Computed values

monoclinic TlInSn$_{2}$Bi$_{2}$ (Cm) by PBEsol → total-energy difference E − E(ordered Pm) -1.026 meV per atom
α-quartz-type GaAsO4 (P3121), Ga on As's site by r2SCAN with HSE06 band edges → full width at half maximum of the emission band at 300 K for hole capture at charge -2 0.54 eV
orthorhombic YPt$_{5}$Ge$_{2}$ (Immm) by r2SCAN → volume-specific absorption cross-section σ$_{abs}$/V of a small sphere in H₂O (400–700 nm) 16 μm²/μm³, volume-specific absorption cross-section σ$_{abs}$/V of a small sphere in H₂O (700–1350 nm) 4.6 μm²/μm³
orthorhombic Y$_{3}$RhPt$_{2}$AlSn$_{2}$ (Amm2) by r2SCAN → volume-specific absorption cross-section σ$_{abs}$/V of a small sphere in H₂O (400–700 nm) 12 μm²/μm³, volume-specific absorption cross-section σ$_{abs}$/V of a small sphere in H₂O (700–1350 nm) 6.0 μm²/μm³
a-Ge-S-Se (34 at.% S and 26 at.% Se, balance Ge) by r2SCAN+rVV10 (remark: a learned potential made the glass) → ρ 3.73 g/cm³
orthorhombic Sr$_{2}$SnS$_{4}$ (Ama2) by r2SCAN+rVV10 and r2SCAN → maximum thickness-shear electromechanical coupling coefficient k² 15.6 %, largest effective e$_{31}$ of a substrate-clamped film 0.77 C m⁻², maximum piezoelectric energy-harvesting figure of merit (FOM) 6.1 GPa
TiRh4Zn2Mg (P4/mmm), on the lattice of TiRh4Zn2Al by PBEsol+DMFT → largest long-lived d-shell local moment in the paramagnetic state 0.030 μB, max. d-shell μ$_{inst}$ 1.534 μB, mass enhancement m*/m 1.111
monoclinic TlAcW$_{2}$O$_{8}$ (C2/c) by r2SCAN → calculated minimum vertical band gap in the presence of SOC 3.96 eV
3C-SiC, holes by r2SCAN + SOC → thermoelectric power at 900 K and a carrier density of 1e+18 cm⁻³ 764 uV/K, thermoelectric power at 900 K and a carrier density of 1e+19 cm⁻³ 566 uV/K, thermoelectric power at 900 K and a carrier density of 1e+20 cm⁻³ 368 uV/K, thermoelectric power at 900 K and a carrier density of 1e+21 cm⁻³ 178 uV/K
Co2PtNi2 (I4/mmm), (110) surface, 3.6 Å film by r2SCAN → DOS spin polarization near E$_{F}$ -63.91 %, maximum local spin moment 2.105 μB
monoclinic Li$_{8}$Cu$_{5}$O$_{10}$ (Cm) by r2SCAN → convex hull distance ΔE$_{hull}$ 28 meV per atom, cohesive energy E$_{c}$ 4.06 eV per atom, mass density 3.96 g/cm³
monoclinic Rb$_{2}$YCu$_{3}$F$_{12}$ (C2) by r2SCAN → electron effective mass at 6° from c* 8.9 m0, effective mass of electrons at an angle of 6° to the crystallographic a axis 31 m0